DFT results

r2SCAN gives the (11-20) surface of Ir3Zn in P-6m2 (6.8 Å film) a vacuum work function of 4.6 eV.

r2SCAN predicts that the (101) face of MgMnB4 in Pbam has a vacuum work function of 4.2 eV.

r2SCAN+rVV10 predicts that the (11-26) face of AgAs3 in R-3m has a vacuum work function of 4.4 eV.

r2SCAN+rVV10 gives the (110) surface of La3Te4 in I-43d (ending in half a plane of La over Te) a vacuum work function of 2.9 eV.

r2SCAN gives a (10-10) slab of BaCu2Al (with a thickness of about 7 Å, orientation given in the ordered crystal's own axes) a vacuum work function of 2.9 eV.

r2SCAN gives the (101) face of Sc3Hf3N5 in C2/m a vacuum work function of 2.6 eV.

r2SCAN predicts that the (301) face of FePd8 in I4/mmm has a vacuum work function of 5.0 eV.

r2SCAN predicts that the (111) face of L21 Ni2TaAl (terminated by Ni over Ta) has a vacuum work function of 4.6 eV.

r2SCAN predicts that the (312) face of Ta2B in I4/mcm has a vacuum work function of 4.1 eV.

r2SCAN predicts that the (001) face of Si2BP in I-42d (terminated by a half layer of BP over 2 Si) has a vacuum work function of 5.0 eV.

r2SCAN predicts that the (110) face of MnCo2Rh in F-43m has a vacuum work function of 4.7 eV.

mBEEF gives a freestanding sheet of TiNiSnS3 a vacuum work function of 4.2 eV.

PBEsol predicts that the (0001) surface of Nb2SnB in P63/mmc has a vacuum work function of 4.7 eV.

r2SCAN predicts that the (111) face of CsCl-type HoHg (terminated by a half layer of Hg over Ho) has a vacuum work function of 3.5 eV.

r2SCAN predicts that the (100) face of antiperovskite Ti3InN (terminated by Ti2N over TiIn) has a vacuum work function of 3.6 eV.

r2SCAN predicts that the (100) face of V12CrSi3 in Pmmm (terminated by a half layer of V over V4CrSi) has a vacuum work function of 4.2 eV.

r2SCAN predicts that the (010) face of Zr2MoBN2 in Cmcm has a vacuum work function of 2.3 eV.

r2SCAN gives the (20-1) face of Zr4BN in C2/m a vacuum work function of 3.7 eV.

r2SCAN predicts that the (11-20) face of MnCuGa in P63/mmc has a vacuum work function of 4.6 eV.

r2SCAN+rVV10 predicts that the (100) face of Zr2TeI2 in Cm has a vacuum work function of 3.9 eV.

r2SCAN predicts that the (011) face of HfZrCu in Fmmm has a vacuum work function of 3.7 eV.

r2SCAN gives the (10-11) face of CaCu5-type SrCu5 (terminated by Cu over Cu and Cu) a vacuum work function of 4.2 eV.

r2SCAN gives the (110) face of L12 ScIr3 (terminated by ScIr over 2 Ir) a vacuum work function of 3.8 eV.

r2SCAN+rVV10 gives the (013) face of Y3C in Immm (terminated by a half layer of Y over Y and C) a vacuum work function of 3.0 eV.

r2SCAN gives the (11-20) surface of ThCo2Be3Al6 in P6/mmm (no spin) a vacuum work function of 4.0 eV.

BLYP gives the (10-10) surface of LaIr2PdAl4 in R-3m (4.9 Å film) a vacuum work function of 3.1 eV.

r2SCAN gives the (10-13) face of YAl2Si2 in P-3m1 a vacuum work function of 4.2 eV.

r2SCAN predicts that the (11-20) face of U2Co3Si in P63/mmc has a vacuum work function of 3.7 eV.

r2SCAN+rVV10 predicts that the (010) face of SrPdIn2 in Cmcm has a vacuum work function of 2.7 eV.

r2SCAN gives the (010) face of KTa2S4 in Pmmn a vacuum work function of 0.9 eV.

r2SCAN predicts that the (011) face of Sc4ZrN5 in Immm (terminated by a half layer of Sc over N and Zr) has a vacuum work function of 2.1 eV.

r2SCAN gives the (011) face of TaVW in Imma (terminated by V2W over Ta) a vacuum work function of 4.9 eV.